Compound & Symmetry & Case & Functional & Remark & Defect formation energy E^f for a mid-gap Fermi level [eV] \\
\hline
Ca3Al2As4 & C2/c & Al on Ca's site, site 4e at 0 0.1 0.25, in the growth that favours it most & r2SCAN with HSE06 band edges & - & 1.73 \\
AgCu2NbSe4 & P-42m, no. 111 & Cu antisite on the Ag site, at the allowed chemical potentials that minimize its formation energy & r2SCAN+rVV10 with HSE06 band edges & - & 0.12 \\
BaSr2GaO4F & I4/mcm, no. 140 & La-on-Sr substitution, at the allowed chemical potentials that minimize its formation energy & r2SCAN with HSE06 band edges & - & -0.18 \\
beta-Li3PO4 & Pmn21 & F on O's site, site 2a at 0 0.82 0.83, in the growth that favours it most & r2SCAN with HSE06 band edges & further charges may be stable & 1.54 \\
GaN & - & Na-on-Ga substitution, at the allowed chemical potentials that minimize its formation energy & r2SCAN with HSE06 band edges & further charges may be stable & 4.26 \\
ordered Mg0.25Zn0.75Se & I-42m, no. 121 & N-on-Se substitution, at the allowed chemical potentials that minimize its formation energy & r2SCAN with HSE06 band edges & further charges may be stable & 1.76 \\
InGaS3 & Cmc2_1, no. 36 & In antisite on the Ga site, at the allowed chemical potentials that minimize its formation energy & r2SCAN+rVV10 with HSE06 band edges & - & 0.15 \\
MgCd3Te4 & I-42m & Al on Mg's site, in the growth that favours it most & r2SCAN+rVV10 with HSE06 band edges & - & -0.10 \\
RbZn2(BO3)Cl2 & R32, no. 155 & F-on-O substitution, at the allowed chemical potentials that minimize its formation energy & r2SCAN with HSE06 band edges & - & 0.79 \\
CaCu2S2 & P-3m1 & Li on Ca's site, in the growth that favours it most & r2SCAN with HSE06 band edges & - & -0.63 \\
hexagonal ZnSe & - & Tb-on-Zn substitution, at the allowed chemical potentials that minimize its formation energy & r2SCAN with HSE06 band edges & - & 1.07 \\
MgAl2S4 & R-3m, no. 166 & Mg vacancy defect, at the allowed chemical potentials that minimize its formation energy & r2SCAN+rVV10 with HSE06 band edges & further charges may be stable & 1.89 \\